First-principles data

Crystal, Symmetry, Theory, Result
LiBaScAs2, I-4m2, DFT (PBEsol), volume of the unit cell 243.3 Å³; number of formula units Z 2
TiRuRhAl, "Imm2, #44", HSE06 hybrid DFT, volume of the unit cell (8 atoms) 109.2 Å³; volume per atom 13.66 Å³
AgHg2InSe4, I-42m, DFT (PBEsol), volume of the unit cell (Z = 2) 448.9 Å³
Sc3Ru2Fe, "Cmmm, #65", r2SCAN meta-GGA, volume of the unit cell 199.1 Å³; number of formula units Z 2
PbSnS2, "C2/m, #12", vdW-DF-cx, volume of the unit cell (Z = 4) 408.1 Å³
In6TeSe2S3, P3m1, HSE06+D3, volume of the unit cell 354.3 Å³; number of atoms in the cell 12; volume per atom 29.52 Å³
In2STe2, "Imm2, #44", PET-OMAD-S (machine-learned potential), volume of the unit cell (10 atoms) 317.3 Å³
C54 titanium disilicide, -, DFT (PBE), volume of the unit cell 340.2 Å³; number of formula units Z 8
Pb2CdSnTe4, "P4mm, #99", HSE06 hybrid DFT, volume of the unit cell 259.6 Å³; number of formula units Z 1
Ca3P3N7, Cc, r2SCAN meta-GGA, volume of the unit cell (52 atoms) 645.8 Å³; volume per atom 12.42 Å³
YB2C2, Pbcn, r2SCAN meta-GGA, volume of the unit cell 221.2 Å³; number of atoms in the cell 20
CsCl-type GdCd, -, PET-OMat-S (machine-learned potential), volume of the unit cell 54.39 Å³; number of formula units Z 1
magnesium telluride, "Fm-3m, #225", DFT (PBEsol), volume of the unit cell (Z = 4) 206.0 Å³
LaRhPt, "Imma, #74", DFT (PBEsol), volume of the unit cell (Z = 4) 224.7 Å³
HfZr2SnO8, "P-42m, #111", DFT (PBE), volume of the unit cell (Z = 1) 136.8 Å³; volume per atom 11.40 Å³
Cs2Te3, Cmc21, DFT-LDA, volume of the unit cell 802.4 Å³; number of formula units Z 4
CsMn2P2, I4/mmm, r²SCAN+rVV10, volume of the unit cell 236.5 Å³; number of formula units Z 2; volume per atom 23.65 Å³
HfIrPdIn, "F-43m, #216", rSCAN, volume of the unit cell 276.1 Å³; number of formula units Z 4
SrRhGa3, "I4mm, #107", DFT (PBEsol), volume of the unit cell (Z = 2) 197.9 Å³
A-site-ordered perovskite YCu3Cr4O12, -, r2SCAN meta-GGA, volume of the unit cell (40 atoms) 380.0 Å³
SnGeSi2O8, P1, DFT (PBE), volume of the unit cell 220.6 Å³; number of formula units Z 1
La2PrInSbAs2, "P4/nmm, #129", r2SCAN meta-GGA, volume of the unit cell (14 atoms) 426.0 Å³
Cd6TeSe5, "P3m1, #156", r²SCAN+rVV10, volume of the unit cell 352.4 Å³; number of atoms in the cell 12
MoCd6, Fm-3m, DFT-LDA, volume of the unit cell 558.9 Å³; number of atoms in the cell 28
SnSi3Ge6, Cm, PET-OMAD-S (machine-learned potential), volume of the unit cell 457.4 Å³; number of atoms in the cell 20; volume per atom 22.87 Å³
TiNi7, "P-6m2, #187", r2SCAN meta-GGA, volume of the unit cell 87.68 Å³; number of atoms in the cell 8
NdCu16Zn7AlGe7S32, "Cm, #8", B3LYP, volume of the unit cell 2587 Å³; number of formula units Z 2
AgIn3P2Se2, "P-4m2, #115", OFR2, volume of the unit cell 211.4 Å³; number of formula units Z 1
Sn3GeSe4, "P4/mmm, #123", r2SCAN meta-GGA, volume of the unit cell (8 atoms) 207.6 Å³
Zn3CdF8, "Pm-3m, #221", PBE+D3, volume of the unit cell 137.6 Å³; number of formula units Z 1
Co3Al2Ge2, "Immm, #71", CHGNet 0.3.0 (machine-learned potential), volume of the unit cell (Z = 2) 182.5 Å³
BaNbP2, R-3m, SCAN+rVV10, volume of the unit cell (hexagonal axes) 267.5 Å³; number of atoms in the cell 12; volume per atom 22.29 Å³